Calculated properties

Calculations on CoBO3 [P-1] with r2SCAN+U yield a gap slope with pressure of 19.5 meV/GPa, a computed gap slope with log volume of -0.97 eV, a computed least direct gap slope with log volume of -0.91 eV, a log moment slope with log volume of 0.04 and a hydrostatic bulk modulus of 49.8 GPa.
Calculations on HfNiAl [P-62m] with DFT-r2SCAN yield a resistivity times mean free path along worst axis of 162 ×10⁻¹⁶ Ω m².
Calculations on gallium selenide [R-3m, #166] (fixed GaS cell) with TASK yield a computed band gap of 1.99 eV. In experiments on unstrained GaSe (phase not stated), the band gap is 2.09 eV (298 K).
Calculations on Rh(110) covered by YF3(111) with r2SCAN+rVV10 (remark: an idealized interface; this method failed its lab check) yield an inverse interface capacitance with frozen ions of 1.5 m²/F and an added equivalent oxide thickness with frozen ions of 0.5 Å.
With r2SCAN+rVV10, we obtain for TaNiS5 [Cmcm] a mean Bader charge (Ni) of 0.71 e, a mean Bader charge (Ta) of 2.11 e and a mean Bader charge (S) of -0.56 e.
With DFT-r2SCAN, we obtain for the (14-50) Cd6InSb4I3 surface [R3, #146] a surface energy of 0.28 J/m2.
Calculations on DyCu2InO4 [P-3m1, #164] with DFT-r2SCAN yield a volume of 14.5 Å³/atom.
With DFT-r2SCAN, we obtain for Cu2ZnGeTeS3 [Cm, #8] a lattice thermal conductivity in its best direction at 300 K by the Boltzmann equation in r2SCAN of 7.34 W/(m K).
With r2SCAN + spin-orbit coupling, we obtain for Be(NO3)2·4H2O [I-42d] a valence spin splitting of 0.00 meV and a conduction spin splitting of 0.00 meV.
Calculations on MnGa2TeO8 [Cmmm, #65] with r2SCAN+U yield a mean spins with what they induce (Mn) of 3 μB.
With DFT-r2SCAN, we obtain for TaMoGa [I4mm, #107] a shear modulus of 105 GPa, a Young's modulus of 268 GPa, a Poisson ratio of 0.28, a density of 11.9 g/cm³, a hydrostatic bulk modulus of 203 GPa and a universal anisotropy index of 0.14.
With DFT-HSE06, we obtain for interstitial O in TeO2 [Fdd2] (remark: further charges may be stable) a transition level above valence band (0/-2) of 2.21 eV and a transition level below conduction band (0/-2) of 2.19 eV.
With DFT-HSE06, we obtain for H_i–Mg_Al in alpha-alumina [R-3c, #167] a metastable transition level above valence band (+2/+1) of 0.48 eV, a metastable transition level below conduction band (+2/+1) of 7.63 eV, a metastable transition level above valence band (+1/0) of 0.34 eV, a metastable transition level below conduction band (+1/0) of 7.76 eV, a metastable transition level above valence band (0/-1) of 6.71 eV and a metastable transition level below conduction band (0/-1) of 1.40 eV.
Calculations on double perovskite Sr2MgUO6 with DFT-r2SCAN yield an elastic constant (C44) of 70.7 GPa, an elastic constant (C55) of 62.8 GPa, an elastic constant (C66) of 48.9 GPa, an elastic constant (C15) of -1.0 GPa, an elastic constant (C25) of 1.2 GPa and an elastic constant (C35) of 0.3 GPa.
With DFT-r2SCAN, we obtain for Cs4KLiGa2F12 [R-3m, #166] a formation energy of -3.09 eV/atom.
Calculations on a Sb_Mg center in Mg4Sb2O9 [P-3c1, #165] (4d (1/3, 2/3, z) with z = 0.02, growth limit where the defect's ΔHf is lowest) with r2SCAN with HSE06 band edges (remark: further charges may be stable) yield a formation energy with Fermi level at valence band top (charge +3) of -6.93 eV, a formation energy with Fermi level at valence band top (charge +2) of -3.94 eV and a formation energy with Fermi level at valence band top (charge +1) of -1.10 eV.
With DFT-HSE06, we obtain for LiBaAgSiS4 [I-4, #82] a computed band gap of 3.00 eV.
Calculations on copper molybdate-III [P-1, #2] with DFT-r2SCAN yield a quadrupole coupling size (Mo) of 6.01 MHz and a highest NQR line (Mo) of 1.77 MHz.
Calculations on K3La3ZrO8 [R-3m, #166] with DFT-r2SCAN yield a formation energy of -3.04 eV/atom.
Calculations on SrLa3Mg4 [Pmmm, #47] with DFT-r2SCAN yield an elastic constant (C44) of 9.6 GPa, an elastic constant (C55) of 32.2 GPa and an elastic constant (C66) of 32.7 GPa.
Calculations on potassium tetrachloroplatinate [P4/mmm, #123] with r2SCAN+rVV10 yield a hole mass (in the ab plane) of 28 m_e and a hole mass (along c) of 0.93 m_e.
Calculations on barium metasilicate [P-1, #2] (temperature: 300) with Boltzmann equation in r2SCAN yield a mean lattice thermal conductivity in r2SCAN at 300 K of 1.15 W/(m K), a lattice thermal conductivity in its worst direction at 300 K by the Boltzmann equation in r2SCAN of 0.90 W/(m K), a ratio of the best direction's lattice thermal conductivity to the worst's at 300 K by the Boltzmann equation in r2SCAN of 1.65, a mean width of the phonons, as a share of their frequency, at 300 K by the Boltzmann equation in r2SCAN of 2.87 % and a share of the lattice thermal conductivity that is tunnelling between modes at 300 K by the Boltzmann equation in r2SCAN of 22.91 %.
With DFT-r2SCAN, we obtain for Sr3Lu(BO3)3 [R-3, #148] an energy above hull of 0.0 meV/atom, a cohesive energy of 6.54 eV/atom and a density of 5.03 g/cm³.
With DFT-r2SCAN, we obtain for Sc2Ti2O7 [C2/m, #12] a density of 3.43 g/cm³ and a cohesive energy of 6.95 eV/atom.